At the r2SCAN+rVV10 level, Na3PuBr7 (Cm) shows an electron effective mass at 14° from the normal to the ab plane of 6.0 mₑ, an effective mass of electrons along the crystallographic b axis of 15 mₑ and a me* (14° from [100]) of 29 mₑ.